| Compound | Symmetry | Method | Remark | Result |
|---|---|---|---|---|
| hafnium disulfide (HfS2) | P63/mmc, hexagonal | HSE06+SOC | - | undoped conductivity over relaxation time (900 K) 0.00022 ×10¹⁸ per Ω m s |
| Y6PdBr10 | P-1 | HSE06+SOC | - | undoped conductivity over relaxation time (600 K) 0.0061 ×10¹⁸ per Ω m s; undoped conductivity over relaxation time (900 K) 0.12 ×10¹⁸ per Ω m s |
| BaYCuS3 | Cmcm, orthorhombic | r²SCAN+SOC | - | undoped conductivity over relaxation time (900 K) 0.0011 ×10¹⁸ per Ω m s |
| ZnInAlTe3Se | P1, triclinic | HSE06+SOC | - | undoped conductivity over relaxation time (900 K) 6.4e-05 ×10¹⁸ per Ω m s |
| 3R-tantalum carbosulfide | - | r²SCAN+SOC | The undoped crystal's own electrons and holes change the coefficient by 10 μV/K or more up to 10²¹ per cm³ at 300 K, up to 10²¹ at 600 K and up to 10²¹ at 900 K, and the second set's often at heavier doping and lower temperature too. Those values, of which some even have their sign reversed, hang on the overlap, and on giving electrons and holes the same relaxation time. r2SCAN can close a real gap | undoped conductivity over relaxation time (a, 300 K) 490 ×10¹⁸ per Ω m s; undoped conductivity over relaxation time (a, 600 K) 480 ×10¹⁸ per Ω m s; undoped conductivity over relaxation time (a, 900 K) 480 ×10¹⁸ per Ω m s; undoped conductivity over relaxation time (c, 300 K) 49 ×10¹⁸ per Ω m s; undoped conductivity over relaxation time (c, 600 K) 49 ×10¹⁸ per Ω m s; undoped conductivity over relaxation time (c, 900 K) 50 ×10¹⁸ per Ω m s |
| Ba2GaGeN | P21/m, monoclinic | HSE06+SOC | - | undoped conductivity over relaxation time (best conducting, 300 K) 0.0069 ×10¹⁸ per Ω m s; undoped conductivity over relaxation time (best conducting, 600 K) 0.66 ×10¹⁸ per Ω m s; undoped conductivity over relaxation time (best conducting, 900 K) 3.7 ×10¹⁸ per Ω m s; undoped conductivity over relaxation time (second, 300 K) 0.0016 ×10¹⁸ per Ω m s; undoped conductivity over relaxation time (second, 600 K) 0.15 ×10¹⁸ per Ω m s; undoped conductivity over relaxation time (second, 900 K) 0.83 ×10¹⁸ per Ω m s |
| Y2MgTe4 | C2/m, monoclinic | HSE06+SOC | - | undoped conductivity over relaxation time (600 K) 3.2e-05 ×10¹⁸ per Ω m s; undoped conductivity over relaxation time (900 K) 0.0039 ×10¹⁸ per Ω m s |
| AgCuHgSnTe4 | I-4, tetragonal | r²SCAN+SOC | The undoped crystal's own electrons and holes change the coefficient by 10 μV/K or more up to 10²⁰ per cm³ at 300 K, up to 10²⁰ at 600 K and up to 10²⁰ at 900 K, and the second set's often at heavier doping and lower temperature too. Those values, of which some even have their sign reversed, hang on the overlap, and on giving electrons and holes the same relaxation time. r2SCAN can close a real gap. HSE06 gives these bands a gap of 0.11 eV | undoped conductivity over relaxation time (300 K) 7.2 ×10¹⁸ per Ω m s; undoped conductivity over relaxation time (600 K) 9.3 ×10¹⁸ per Ω m s; undoped conductivity over relaxation time (900 K) 12 ×10¹⁸ per Ω m s |
| 6R-CaGe2 | R-3m | r²SCAN+SOC | The undoped crystal's own electrons and holes change the coefficient by 10 μV/K or more up to 10²⁰ per cm³ at 300 K, up to 10²⁰ at 600 K and up to 10²⁰ at 900 K, and the second set's often at heavier doping and lower temperature too. Those values, of which some even have their sign reversed, hang on the overlap, and on giving electrons and holes the same relaxation time. r2SCAN can close a real gap. HSE06 gives these bands no gap | undoped conductivity over relaxation time (a, 300 K) 47 ×10¹⁸ per Ω m s; undoped conductivity over relaxation time (a, 600 K) 49 ×10¹⁸ per Ω m s; undoped conductivity over relaxation time (a, 900 K) 53 ×10¹⁸ per Ω m s; undoped conductivity over relaxation time (c, 300 K) 37 ×10¹⁸ per Ω m s; undoped conductivity over relaxation time (c, 600 K) 38 ×10¹⁸ per Ω m s; undoped conductivity over relaxation time (c, 900 K) 42 ×10¹⁸ per Ω m s |
| AgScTe2 | P-3m1 | HSE06+SOC | - | undoped conductivity over relaxation time (300 K) 9.7e-05 ×10¹⁸ per Ω m s; undoped conductivity over relaxation time (600 K) 0.040 ×10¹⁸ per Ω m s; undoped conductivity over relaxation time (900 K) 0.38 ×10¹⁸ per Ω m s |
| TaMnCoAl | F-43m, cubic | r²SCAN+SOC | The undoped crystal's own electrons and holes change the coefficient by 10 μV/K or more up to 10¹⁹ per cm³ at 600 K and up to 10²⁰ at 900 K, and the second set's often at heavier doping and lower temperature too. Those values hang on the gap, and on giving electrons and holes the same relaxation time. HSE06 gives these bands a gap of 1.33 eV | undoped conductivity over relaxation time (300 K) 0.00093 ×10¹⁸ per Ω m s; undoped conductivity over relaxation time (600 K) 0.23 ×10¹⁸ per Ω m s; undoped conductivity over relaxation time (900 K) 2.0 ×10¹⁸ per Ω m s |
| La5Pb3P | P63/mcm, hexagonal | r²SCAN+SOC | The undoped crystal's own electrons and holes change the coefficient by 10 μV/K or more up to 10²⁰ per cm³ at 300 K, up to 10²¹ at 600 K and up to 10²¹ at 900 K, and the second set's often at heavier doping and lower temperature too. Those values, of which some even have their sign reversed, hang on the gap, and on giving electrons and holes the same relaxation time. r2SCAN can close a real gap. HSE06 gives these bands no gap | undoped conductivity over relaxation time (300 K) 3.8 ×10¹⁸ per Ω m s; undoped conductivity over relaxation time (600 K) 8.4 ×10¹⁸ per Ω m s; undoped conductivity over relaxation time (900 K) 12 ×10¹⁸ per Ω m s |
| DyIr3B2 | P6/mmm, hexagonal | DFT-HSE06 | - | undoped conductivity over relaxation time (300 K) 390 ×10¹⁸ per Ω m s; undoped conductivity over relaxation time (600 K) 390 ×10¹⁸ per Ω m s; undoped conductivity over relaxation time (900 K) 390 ×10¹⁸ per Ω m s |
| WMo2Te6 | P3m1, trigonal | HSE06+SOC | - | undoped conductivity over relaxation time (a, 600 K) 0.0022 ×10¹⁸ per Ω m s; undoped conductivity over relaxation time (a, 900 K) 0.059 ×10¹⁸ per Ω m s |
| Mg2Ir5B2As | P4/mbm | r²SCAN+SOC | The undoped crystal's own electrons and holes change the coefficient by 10 μV/K or more up to 10²¹ per cm³ at 300 K, up to 10²¹ at 600 K and up to 10²¹ at 900 K, and the second set's often at heavier doping and lower temperature too. Those values, of which some even have their sign reversed, hang on the overlap, and on giving electrons and holes the same relaxation time. r2SCAN can close a real gap | undoped conductivity over relaxation time (a, 300 K) 110 ×10¹⁸ per Ω m s; undoped conductivity over relaxation time (a, 600 K) 110 ×10¹⁸ per Ω m s; undoped conductivity over relaxation time (a, 900 K) 110 ×10¹⁸ per Ω m s; undoped conductivity over relaxation time (c, 300 K) 510 ×10¹⁸ per Ω m s; undoped conductivity over relaxation time (c, 600 K) 510 ×10¹⁸ per Ω m s; undoped conductivity over relaxation time (c, 900 K) 510 ×10¹⁸ per Ω m s |
| silver tetrafluoroaurate (AgAuF4) | I4/mcm, tetragonal | r²SCAN+SOC | The undoped crystal's own electrons and holes change the coefficient by 10 μV/K or more up to 10¹⁹ per cm³ at 900 K, and the second set's often at heavier doping and lower temperature too. Those values hang on the gap, and on giving electrons and holes the same relaxation time. r2SCAN usually makes a gap too narrow. HSE06 gives these bands a gap of 2.66 eV; The holes are so heavy that they may hop rather than move in bands, which the calculation assumes | undoped conductivity over relaxation time (600 K) 6.7e-05 ×10¹⁸ per Ω m s; undoped conductivity over relaxation time (900 K) 0.0061 ×10¹⁸ per Ω m s |
| In5As3S3 | Pmm2, orthorhombic | r²SCAN+SOC | The undoped crystal's own electrons and holes change the coefficient by 10 μV/K or more up to 10¹⁸ per cm³ at 900 K, and the second set's often at heavier doping and lower temperature too. Those values hang on the gap, and on giving electrons and holes the same relaxation time. r2SCAN usually makes a gap too narrow. HSE06 gives these bands a gap of 0.98 eV | undoped conductivity over relaxation time (600 K) 0.0058 ×10¹⁸ per Ω m s; undoped conductivity over relaxation time (900 K) 0.082 ×10¹⁸ per Ω m s |
| SiAs4Se8 | F-43m, cubic | r²SCAN+SOC | The undoped crystal's own electrons and holes change the coefficient by 10 μV/K or more up to 10¹⁸ per cm³ at 600 K and up to 10¹⁹ at 900 K, and the second set's often at heavier doping and lower temperature too. Those values, of which some even have their sign reversed, hang on the gap, and on giving electrons and holes the same relaxation time. r2SCAN usually makes a gap too narrow. HSE06 gives these bands a gap of 0.98 eV | undoped conductivity over relaxation time (600 K) 0.019 ×10¹⁸ per Ω m s; undoped conductivity over relaxation time (900 K) 0.30 ×10¹⁸ per Ω m s |
| BaCaSn | Pnma, orthorhombic | r²SCAN+SOC | The undoped crystal's own electrons and holes change the coefficient by 10 μV/K or more up to 10¹⁹ per cm³ at 600 K and up to 10²⁰ at 900 K, and the second set's often at heavier doping and lower temperature too. Those values, of which some even have their sign reversed, hang on the gap, and on giving electrons and holes the same relaxation time. r2SCAN usually makes a gap too narrow. HSE06 gives these bands a gap of 0.57 eV | undoped conductivity over relaxation time (c, 300 K) 0.00013 ×10¹⁸ per Ω m s; undoped conductivity over relaxation time (c, 600 K) 0.032 ×10¹⁸ per Ω m s; undoped conductivity over relaxation time (c, 900 K) 0.25 ×10¹⁸ per Ω m s |
| YMgIn | P-62m, hexagonal | HSE06+SOC | - | undoped conductivity over relaxation time (300 K) 60 ×10¹⁸ per Ω m s; undoped conductivity over relaxation time (600 K) 60 ×10¹⁸ per Ω m s; undoped conductivity over relaxation time (900 K) 62 ×10¹⁸ per Ω m s |
| In7RhGeO8 | F-43m, cubic | r²SCAN+SOC | The undoped crystal's own electrons and holes change the coefficient by 10 μV/K or more up to 10¹⁹ per cm³ at 900 K, and the second set's often at heavier doping and lower temperature too. Those values hang on the gap, and on giving electrons and holes the same relaxation time. r2SCAN usually makes a gap too narrow. HSE06 gives these bands a gap of 1.66 eV; The holes are so heavy that they may hop rather than move in bands, which the calculation assumes | undoped conductivity over relaxation time (900 K) 0.029 ×10¹⁸ per Ω m s |
| TcP3 | Pnma, orthorhombic | r²SCAN+SOC | The undoped crystal's own electrons and holes change the coefficient by 10 μV/K or more up to 10¹⁹ per cm³ at 600 K and up to 10²⁰ at 900 K, and the second set's often at heavier doping and lower temperature too. Those values, of which some even have their sign reversed, hang on the gap, and on giving electrons and holes the same relaxation time. r2SCAN usually makes a gap too narrow. HSE06 gives these bands a gap of 0.90 eV | undoped conductivity over relaxation time (a, 300 K) 0.00036 ×10¹⁸ per Ω m s; undoped conductivity over relaxation time (a, 600 K) 0.094 ×10¹⁸ per Ω m s; undoped conductivity over relaxation time (a, 900 K) 0.68 ×10¹⁸ per Ω m s; undoped conductivity over relaxation time (b, 300 K) 0.00020 ×10¹⁸ per Ω m s; undoped conductivity over relaxation time (b, 600 K) 0.092 ×10¹⁸ per Ω m s; undoped conductivity over relaxation time (b, 900 K) 1.0 ×10¹⁸ per Ω m s |
| Ge2Sb2Se5 | P-3m1, trigonal | r²SCAN+SOC | The undoped crystal's own electrons and holes change the coefficient by 10 μV/K or more up to 10¹⁸ per cm³ at 600 K and up to 10¹⁹ at 900 K, and the second set's often at heavier doping and lower temperature too. Those values hang on the gap, and on giving electrons and holes the same relaxation time. r2SCAN usually makes a gap too narrow. HSE06 gives these bands a gap of 0.38 eV | undoped conductivity over relaxation time (a, 300 K) 0.0052 ×10¹⁸ per Ω m s; undoped conductivity over relaxation time (a, 600 K) 0.24 ×10¹⁸ per Ω m s; undoped conductivity over relaxation time (a, 900 K) 1.3 ×10¹⁸ per Ω m s; undoped conductivity over relaxation time (c, 300 K) 0.0017 ×10¹⁸ per Ω m s; undoped conductivity over relaxation time (c, 600 K) 0.086 ×10¹⁸ per Ω m s; undoped conductivity over relaxation time (c, 900 K) 0.56 ×10¹⁸ per Ω m s |
| Ba3Ga2Sb4 | C2/m, monoclinic | r²SCAN+SOC | The undoped crystal's own electrons and holes change the coefficient by 10 μV/K or more up to 10²⁰ per cm³ at 300 K, up to 10²¹ at 600 K and up to 10²¹ at 900 K, and the second set's often at heavier doping and lower temperature too. Those values, of which some even have their sign reversed, hang on the overlap, and on giving electrons and holes the same relaxation time. r2SCAN can close a real gap. HSE06 gives these bands no gap | undoped conductivity over relaxation time (third, 300 K) 14 ×10¹⁸ per Ω m s; undoped conductivity over relaxation time (third, 600 K) 14 ×10¹⁸ per Ω m s; undoped conductivity over relaxation time (third, 900 K) 14 ×10¹⁸ per Ω m s |
| Pu2C3-type yttrium sesquicarbide | - | HSE06+SOC | - | undoped conductivity over relaxation time (300 K) 32 ×10¹⁸ per Ω m s; undoped conductivity over relaxation time (600 K) 41 ×10¹⁸ per Ω m s; undoped conductivity over relaxation time (900 K) 50 ×10¹⁸ per Ω m s |
| Ba3Sb2O | Pbam, orthorhombic | HSE06+SOC | - | undoped conductivity over relaxation time (600 K) 0.0015 ×10¹⁸ per Ω m s; undoped conductivity over relaxation time (900 K) 0.047 ×10¹⁸ per Ω m s |
| Cu2SiSe3 | Cmc21, orthorhombic | HSE06+SOC | - | undoped conductivity over relaxation time (a, 900 K) 0.00020 ×10¹⁸ per Ω m s; undoped conductivity over relaxation time (b, 900 K) 0.00023 ×10¹⁸ per Ω m s; undoped conductivity over relaxation time (c, 900 K) 0.00035 ×10¹⁸ per Ω m s |
| BaAl2As2 | P21/c, monoclinic | HSE06+SOC | - | undoped conductivity over relaxation time (900 K) 0.00088 ×10¹⁸ per Ω m s |
| BaZnBi2 | I4/mmm | HSE06+SOC | - | undoped conductivity over relaxation time (a, 300 K) 110 ×10¹⁸ per Ω m s; undoped conductivity over relaxation time (a, 600 K) 140 ×10¹⁸ per Ω m s; undoped conductivity over relaxation time (a, 900 K) 170 ×10¹⁸ per Ω m s; undoped conductivity over relaxation time (c, 300 K) 11 ×10¹⁸ per Ω m s; undoped conductivity over relaxation time (c, 600 K) 11 ×10¹⁸ per Ω m s; undoped conductivity over relaxation time (c, 900 K) 11 ×10¹⁸ per Ω m s |
| 3R-zirconium dichloride | - | r²SCAN+SOC | The undoped crystal's own electrons and holes change the coefficient by 10 μV/K or more up to 10¹⁸ per cm³ at 900 K, and the second set's often at heavier doping and lower temperature too. Those values hang on the gap, and on giving electrons and holes the same relaxation time. r2SCAN usually makes a gap too narrow. HSE06 gives these bands a gap of 1.36 eV | undoped conductivity over relaxation time (a, 600 K) 0.0015 ×10¹⁸ per Ω m s; undoped conductivity over relaxation time (a, 900 K) 0.065 ×10¹⁸ per Ω m s; undoped conductivity over relaxation time (c, 600 K) 0.00047 ×10¹⁸ per Ω m s; undoped conductivity over relaxation time (c, 900 K) 0.019 ×10¹⁸ per Ω m s |
| 2H-lead iodide | P-3m1, trigonal | r²SCAN+SOC | - | undoped conductivity over relaxation time (a, 900 K) 0.00017 ×10¹⁸ per Ω m s; undoped conductivity over relaxation time (c, 900 K) 4.2e-05 ×10¹⁸ per Ω m s |
| HgBeTe2 | I-42d, tetragonal | r²SCAN+SOC | - | undoped conductivity over relaxation time (600 K) 5.8e-05 ×10¹⁸ per Ω m s; undoped conductivity over relaxation time (900 K) 0.0058 ×10¹⁸ per Ω m s |